Mn₃PdN antiperovskite by DFT-r2SCAN -> unit cell volume 63.00 Å³, number of atoms in the cell 5, volume per atom 12.60 Å³
monoclinic NaGeVS₃ in P2₁/m, no. 11 by r2SCAN+rVV10 -> cell volume 239.8 Å³, number of atoms in the cell 12
MnPt(CN)2 in R-3m by DFT-PBEsol -> unit-cell volume (hexagonal axes) 205.6 Å³, number of formula units Z 3, volume per atom 11.42 Å³
hexagonal Mg₂NTe in P6₃/mmc, no. 194 by DFT-r2SCAN -> volume of the unit cell 133.8 Å³, number of atoms in the cell 8, volume per atom 16.73 Å³